Task: estimate the GGA-PBEsol result for Nb<sub>3</sub>Co<sub>4</sub>Al<sub>5</sub> (Pm, monoclinic).
Answer: unit cell volume 164.4 Å³ and number of formula units Z 1

Q: What does MACE-MPA-0 (machine-learned potential) give for RbCrSe<sub>2</sub> (R3m, rhombohedral)?
A: The unit cell volume (hexagonal axes) is 303.3 Å³ and the number of formula units Z is 3.

Q: What does HSE06 give for LaPdMnGe<sub>2</sub> (I-4m2, tetragonal)?
A: The volume of the unit cell is 197.4 Å³, the number of atoms in the cell is 10 and the volume per atom is 19.74 Å³.

Task: estimate the GGA-PBE result for NdY<sub>3</sub>Co<sub>16</sub>B<sub>4</sub> (P6/mmm, hexagonal).
Answer: unit cell volume (Z = 1) 299.3 Å³

Task: estimate the GGA-PBEsol result for Ca2PtNiO6 (R-3).
Answer: cell volume (hexagonal axes) 323.9 Å³, number of formula units Z 3 and volume per atom 10.80 Å³

Task: estimate the GGA-PBE result for MoH (P4<sub>2</sub>/mmc, tetragonal).
Answer: cell volume (4 atoms) 38.13 Å³

Q: What does HSE06 give for Cu<sub>4</sub>Si (I-42m, tetragonal)?
A: The unit cell volume is 135.8 Å³ and the number of atoms in the cell is 10.

Task: estimate the PET-OMat-S (machine-learned potential) result for TiTa<sub>2</sub>NbO<sub>8</sub> (Immm, orthorhombic).
Answer: unit cell volume 284.6 Å³ and number of atoms in the cell 24

Q: What does r²SCAN give for K5HF4 (R-3m)?
A: The volume of the conventional unit cell (hexagonal axes, 30 atoms) is 581.1 Å³.

Task: estimate the r2SCAN+rVV10 result for Li<sub>2</sub>WO<sub>4</sub>·H<sub>2</sub>O (P2/c, monoclinic).
Answer: unit cell volume (Z = 2) 198.2 Å³

Task: estimate the r²SCAN result for Zr<sub>6</sub>AgP<sub>2</sub> (P-62m, hexagonal).
Answer: unit cell volume (9 atoms) 177.0 Å³

Task: estimate the r²SCAN result for Zr<sub>4</sub>NbCN<sub>4</sub> (R3m, rhombohedral).
Answer: unit-cell volume (hexagonal axes, 30 atoms) 359.4 Å³

Q: What does HSE06 give for MnRu<sub>4</sub>Sn<sub>3</sub> (I4/mmm, tetragonal)?
A: The unit cell volume (Z = 2) is 250.2 Å³ and the volume per atom is 15.64 Å³.

Q: What does r²SCAN give for Cs<sub>2</sub>CaH<sub>2</sub>F<sub>2</sub> (I4/mmm, tetragonal)?
A: The unit cell volume is 316.4 Å³, the number of atoms in the cell is 14 and the volume per atom is 22.60 Å³.

Q: What does WC give for cubic Laves phase ZrMo<sub>2</sub>?
A: The cell volume V is 429.1 Å³, the number of formula units Z is 8 and the volume per atom is 17.88 Å³.

Q: What does r²SCAN give for Ta<sub>5</sub>Ni<sub>2</sub>Ge<sub>3</sub> (P2<sub>1</sub>/m, monoclinic)?
A: The unit cell volume is 308.6 Å³ and the number of atoms in the cell is 20.

Task: estimate the RPBE result for alpha-Fe2O3 (R-3c).
Answer: volume of the unit cell (hexagonal axes, Z = 6) 312.3 Å³

Task: estimate the HSE06 result for CeSc<sub>6</sub>In<sub>9</sub>(BO<sub>3</sub>)<sub>16</sub> (R-3, rhombohedral).
Answer: unit cell volume (hexagonal axes, 240 atoms) 2515 Å³

Task: estimate the GGA-PBEsol result for TlAlO<sub>2</sub> (Fd-3m, cubic).
Answer: cell volume (32 atoms) 512.9 Å³

Task: estimate the EAM (force field) result for CoPtCu (P3m1, trigonal).
Answer: unit cell volume 37.28 Å³ and number of atoms in the cell 3

Task: estimate the LDA result for HfZrMoAu (F-43m, cubic).
Answer: cell volume V 285.8 Å³ and number of atoms in the cell 16

Q: What does rev-vdW-DF2 give for Ba3Tl2 (I4/mmm)?
A: The unit cell volume is 422.1 Å³, the number of atoms in the cell is 10 and the volume per atom is 42.21 Å³.

Task: estimate the GGA-PBEsol result for CdGaAsS (R3m, rhombohedral).
Answer: unit cell volume (hexagonal axes, 12 atoms) 283.4 Å³

Task: estimate the HSE06 result for Co<sub>5</sub>Pt<sub>6</sub> (Immm, orthorhombic) (remark: doubtful: it relaxed to a cell whose proportions differ from the given one's by over 8%).
Answer: volume of the conventional unit cell 322.6 Å³ and number of formula units Z 2

Task: estimate the r2SCAN+D4 result for SeIBr (Pna2<sub>1</sub>, orthorhombic).
Answer: volume of the unit cell 442.1 Å³ and number of atoms in the cell 12

Q: What does LDA give for cubic perovskite BaRuO<sub>3</sub> (remark: doubtful)?
A: The volume of the conventional unit cell is 61.08 Å³ and the number of atoms in the cell is 5.

Q: What does r²SCAN give for Cu<sub>4</sub>Cd<sub>2</sub>SiGeS<sub>8</sub> (Pm, monoclinic)?
A: The unit cell volume (16 atoms) is 311.2 Å³ and the volume per atom is 19.45 Å³.

Q: What does r²SCAN give for MgIn<sub>2</sub>Ga<sub>6</sub> (P6/mmm, hexagonal)?
A: The volume of the unit cell is 193.0 Å³, the number of formula units Z is 1 and the volume per atom is 21.44 Å³.

Task: estimate the r2SCAN+rVV10 result for Zr<sub>2</sub>Ge (I4/mcm, tetragonal).
Answer: unit-cell volume (Z = 4) 238.4 Å³

Task: estimate the GGA-PBEsol result for Au<sub>3</sub>InSb<sub>2</sub> (Cmcm, orthorhombic).
Answer: unit cell volume 545.6 Å³ and number of formula units Z 4

Task: estimate the rigid-ion Morse (force field) result for coesite (SiO<sub>2</sub>).
Answer: cell volume 554.3 Å³ and number of formula units Z 16

Task: estimate the r²SCAN result for TiNiGe (P-62m, hexagonal).
Answer: volume of the unit cell (9 atoms) 123.3 Å³